Compound, Functional, Remark, Result
C2/c BiVO4(010) on Fm-3m NdN(100), r²SCAN+rVV10, -, W_sep 1.05 J/m²; shortest interatomic distance across the interface 2.53 Å; interfacial dipole shift 1.45 eV
orthorhombic MoP2 (021)/tetragonal MgAs4 (100) junction, r²SCAN+rVV10, this method failed a lab check: work of separation, W_sep 1.23 J/m²
Fm-3m MgSe(100) on C2/c ZrMo2O8(001), r²SCAN+rVV10, -, W_sep 0.712 J/m²; shortest interatomic distance across the interface 1.99 Å; interfacial dipole shift -0.419 eV
tetragonal BaNb7O9 (001)/orthorhombic perovskite BaTiO3 (100) junction, r²SCAN+rVV10, this method failed a lab check: work of separation, W_sep 3.00 J/m²
Fd-3m LiGa(110) on Fm-3m LiI(100), r²SCAN+rVV10, this method failed a lab check: work of separation, W_sep 0.340 J/m²
P6/mmm LaGa2(0001) on Fm-3m Cu(111), r²SCAN+rVV10, -, W_sep 2.85 J/m²; shortest interatomic distance across the interface 2.54 Å; V_CPD -0.704 eV
tetragonal TiAl (101)/tetragonal MoO2 (101) junction, r²SCAN+rVV10, -, W_sep 3.67 J/m²; shortest interatomic distance across the interface 1.95 Å
hexagonal NdGa2 (0001)/InSe (0001) [P-6m2] junction, r²SCAN+rVV10, this method failed a lab check: work of separation, W_sep 2.36 J/m²
Cu3Au-type NbIr3 (111)/tetragonal TaO2 (100) junction, r²SCAN+rVV10, -, W_sep 3.07 J/m²; shortest interatomic distance across the interface 2.08 Å; V_CPD 0.883 eV
"Pm-3m ScPd3(110) on Pmc21 AlGaN2(100) [wurtzite (11-20)], fit 2", r²SCAN+rVV10, this method failed a lab check: work of separation, W_sep 2.37 J/m²
monoclinic As2Se3 (010)/monoclinic Li3TaO4 (001) junction, r²SCAN+rVV10, -, W_sep 0.397 J/m²; shortest interatomic distance across the interface 2.79 Å; interfacial dipole shift -0.0506 eV
tetragonal Cu2CdSiTe4 (110)/B1 HoN (100) junction, r²SCAN+rVV10, -, W_sep 0.70 J/m²; shortest interatomic distance across the interface 1.86 Å; interfacial dipole shift 1.56 eV